{"formula": "Ru7In3", "sg": "C2/m", "xc": "DFT (PBEsol)", "cell volume V [Å³]": 304.2, "number of formula units Z": 2}
{"formula": "BeMg3SeTe3", "sg": "Cm", "xc": "PET-OMat-S (machine-learned potential)", "volume of the unit cell [Å³]": 471.1, "number of formula units Z": 2}
{"formula": "2H-lead(II) iodide", "sg": "P-3m1", "xc": "rev-vdW-DF2", "unit cell volume (3 atoms) [Å³]": 127.0}
{"formula": "Ag3AsO3", "sg": "R3c", "xc": "DFT (PBEsol)", "unit-cell volume (hexagonal axes, 42 atoms) [Å³]": 577.7, "volume per atom [Å³]": 13.75}
{"formula": "CsRbK2Nb4O12", "sg": "I4/mmm", "xc": "r2SCAN meta-GGA", "cell volume V [Å³]": 527.0, "number of formula units Z": 2}
{"formula": "TaSbO5", "sg": "Cmmm", "xc": "PET-OMAD-S (machine-learned potential)", "cell volume V [Å³]": 519.8, "number of formula units Z": 4}
{"formula": "Heusler FeCo2Si", "xc": "MACE-MPA-0 (machine-learned potential)", "volume of the unit cell [Å³]": 177.0, "number of atoms in the cell": 16}
{"formula": "T-La2CuO4", "sg": "I4/mmm", "xc": "MACE-MPA-0 (machine-learned potential)", "volume of the conventional unit cell [Å³]": 191.3, "number of formula units Z": 2, "volume per atom [Å³]": 13.66}
{"formula": "CaZnSn", "sg": "P6_3mc", "xc": "r2SCAN meta-GGA", "cell volume V (6 atoms) [Å³]": 141.6, "volume per atom [Å³]": 23.60}
{"formula": "TaNb2Au6", "sg": "R-3m", "xc": "r2SCAN meta-GGA", "conventional cell volume (hexagonal axes) [Å³]": 463.8, "number of formula units Z": 3}
{"formula": "La2WO6", "sg": "P212121", "xc": "r²SCAN+U", "unit cell volume (Z = 4) [Å³]": 535.3}
{"formula": "cubic perovskite potassium cadmium fluoride", "xc": "r2SCAN meta-GGA", "unit cell volume (5 atoms) [Å³]": 84.35}
{"formula": "AlGaPSb", "sg": "Pm", "xc": "MACE-MPA-0 (machine-learned potential)", "unit cell volume [Å³]": 198.5, "number of formula units Z": 2, "volume per atom [Å³]": 24.81}
{"formula": "Cu9Sn2Rh", "sg": "Immm", "xc": "HSE06 hybrid DFT", "volume of the conventional unit cell (Z = 2) [Å³]": 330.4}
{"formula": "MnFe2Ni3P2", "sg": "C2", "xc": "DFT (PBE)", "unit-cell volume (Z = 4) [Å³]": 357.8, "volume per atom [Å³]": 11.18}
{"formula": "Mg2TeSe", "sg": "Cmmm", "xc": "HSE06+D3", "cell volume [Å³]": 473.6, "number of formula units Z": 4}
{"formula": "FeMoO4Cl", "sg": "P4/nmm", "xc": "rVV10", "cell volume V (Z = 2) [Å³]": 241.4}
{"formula": "YSc3InN5", "sg": "Cm", "xc": "PET-OMAD-S+D3(BJ) (machine-learned potential)", "volume of the unit cell (20 atoms) [Å³]": 235.4, "volume per atom [Å³]": 11.77}
{"formula": "LiIrPd3Zn3", "sg": "Cmme", "xc": "r2SCAN meta-GGA", "unit cell volume (32 atoms) [Å³]": 433.3}
{"formula": "MgAl2SnAs4", "sg": "I-4", "xc": "r²SCAN+rVV10", "conventional cell volume (16 atoms) [Å³]": 397.3}
{"formula": "BaGdO6I", "sg": "P312", "xc": "DFT (PBEsol)", "unit-cell volume [Å³]": 151.6, "number of formula units Z": 1}
{"formula": "BST50", "sg": "Fm-3m", "xc": "PW91", "unit-cell volume [Å³]": 503.4, "number of atoms in the cell": 40}
{"formula": "Na2HfWO6", "sg": "R-3", "xc": "DFT (PBEsol)", "unit-cell volume (hexagonal axes, 30 atoms) [Å³]": 359.8, "volume per atom [Å³]": 11.99}
{"formula": "Ag6NiRh2Au3", "sg": "Cmmm", "xc": "r2SCAN meta-GGA", "volume of the unit cell (Z = 2) [Å³]": 390.1}
{"formula": "cubic STO", "xc": "revTPSS", "volume of the conventional unit cell (Z = 1) [Å³]": 60.10, "volume per atom [Å³]": 12.02}
{"formula": "A15 trichromium silicide", "xc": "PET-OMat-S (machine-learned potential)", "volume of the conventional unit cell (8 atoms) [Å³]": 91.96, "volume per atom [Å³]": 11.50}
{"formula": "BaLaAl6", "sg": "Pmma", "xc": "r2SCAN meta-GGA", "unit-cell volume [Å³]": 387.4, "number of formula units Z": 2}
{"formula": "CrB4", "sg": "Pnnm", "xc": "r2SCAN meta-GGA", "volume of the conventional unit cell (Z = 2) [Å³]": 72.90}
{"formula": "HfZrTi4N6", "sg": "C2", "xc": "MACE-MPA-0 (machine-learned potential)", "conventional cell volume (Z = 2) [Å³]": 251.3}
{"formula": "spinel CoRh2S4", "xc": "r2SCAN meta-GGA", "unit cell volume [Å³]": 947.5, "number of atoms in the cell": 56}
{"formula": "Mn6CN2", "sg": "P-31m", "xc": "r2SCAN meta-GGA", "remark": "doubtful", "unit cell volume [Å³]": 90.64, "number of atoms in the cell": 9, "volume per atom [Å³]": 10.07}
{"formula": "Ga2SeS", "sg": "P3m1", "xc": "PBE+D3(BJ)", "volume of the unit cell [Å³]": 184.7, "number of formula units Z": 2}